Computed values

formula; symmetry; theory; result
SrPd2Sn2; C2/m; r²SCAN; single-crystal elastic constant C46 -8.3 GPa
Y2CoGa; #11; r²SCAN; single-crystal elastic constant C46 5.7 GPa
PdPtAgIn; #47; r²SCAN; "single-crystal elastic constant C44 62.1 GPa; single-crystal elastic constant C55 73.3 GPa; single-crystal elastic constant C66 76.1 GPa"
Sr2PdCu; P21/m; r²SCAN; "single-crystal elastic constant C44 22.6 GPa; single-crystal elastic constant C55 18.4 GPa; single-crystal elastic constant C66 24.0 GPa; single-crystal elastic constant C15 -5.6 GPa; single-crystal elastic constant C25 0.3 GPa; single-crystal elastic constant C35 1.9 GPa"
Ag2SnTe3; Imm2; r²SCAN+rVV10; "single-crystal elastic constant C44 18.2 GPa; single-crystal elastic constant C55 17.1 GPa; single-crystal elastic constant C66 5.8 GPa"
Pd4Te; #43; r²SCAN; "single-crystal elastic constant C11 166 GPa; single-crystal elastic constant C12 119 GPa; single-crystal elastic constant C13 114 GPa; single-crystal elastic constant C22 210 GPa; single-crystal elastic constant C23 141 GPa; single-crystal elastic constant C33 141 GPa"
FeV(PO4)2; #1; r²SCAN+U; "single-crystal elastic constant C24 -16.5 GPa; single-crystal elastic constant C25 -0.8 GPa; single-crystal elastic constant C26 -29.6 GPa; single-crystal elastic constant C34 -10.7 GPa; single-crystal elastic constant C35 -19.9 GPa; single-crystal elastic constant C36 -4.4 GPa"
CoPS; #61; r²SCAN; "single-crystal elastic constant C11 398 GPa; single-crystal elastic constant C12 44.4 GPa; single-crystal elastic constant C13 45.0 GPa; single-crystal elastic constant C22 351 GPa; single-crystal elastic constant C23 43.7 GPa; single-crystal elastic constant C33 368 GPa"